First-principles data

r2SCAN + SOC predicts that holes in LuAlO3 (space group I4/mcm, #140) has a 900 K Seebeck coefficient when doped to 1e+18 carriers per cubic centimeter of 913 μV K⁻¹, a 900 K Seebeck coefficient when doped to 1e+19 carriers per cubic centimeter of 715 μV K⁻¹, a 900 K Seebeck coefficient when doped to 1e+20 carriers per cubic centimeter of 516 μV K⁻¹ and a 900 K Seebeck coefficient when doped to 1e+21 carriers per cubic centimeter of 318 μV K⁻¹.

r²SCAN gives Pd12Au3Sb (space group P4/mmm, #123) a bulk modulus B of 172 GPa.

optB86b-vdW predicts that C8H6O4S2W (space group P-1, #2) (at 3 GPa) has a harmonic mean of the directional hole effective masses of 3.477 mₑ.

PBEsol gives CoNi4Al5 (space group P3m1, #156) (at 4 GPa) a relative volume variation of -2.635 %.

Boltzmann equation in r2SCAN gives LiMnHfSe4 (space group Imma, #74) a relative coherence contribution to the lattice thermal conductivity at 300 K (BTE, r2SCAN) of 8.97 % and a mean relative phonon linewidth at 300 K (r2SCAN) of 4.4 %.

r²SCAN gives KLiPa2S5 (space group I4/mcm, #140) a net magnetic moment μ of 0.22 μB per atom.

r²SCAN gives the (01-1) Cs4Sc2S5 surface (space group P-1, #2) a γ_surf of 0.16 J/m².

r²SCAN predicts that MgPd8Au2 (space group C2/m, #12) has a ⟨q_Bader⟩(Mg) of 1.62 e, a ⟨q_Bader⟩(Pd) of -0.17 e and a ⟨q_Bader⟩(Au) of -0.14 e.

r²SCAN gives Mg14MnBi (space group P-6m2, #187) an electronic DOS at the Fermi energy of 0.42 per eV per atom.

r²SCAN predicts that Ti2Al (space group P6_3/mmc, #194) has a volume-normalised absorption cross-section of a small spherical particle in water over 400–700 nm of 12 μm²/μm³ and a volume-normalised absorption cross-section of a small spherical particle in water over 700–1350 nm of 4.6 μm²/μm³.

r²SCAN predicts that SrAg2InF8 (space group P-1, #2) has a ⟨q_Bader⟩(Ag) of 1.08 e, a ⟨q_Bader⟩(Sr) of 1.73 e, a ⟨q_Bader⟩(In) of 2.20 e and a ⟨q_Bader⟩(F) of -0.76 e.

r2SCAN+U predicts that Mg2NiWO6 (space group R3, #146) (at 300 K) has a frequency at which the normalised accumulated lattice thermal conductivity reaches 50% of 59 cm-1 and a frequency at which the normalised accumulated lattice thermal conductivity reaches 90% of 122 cm-1.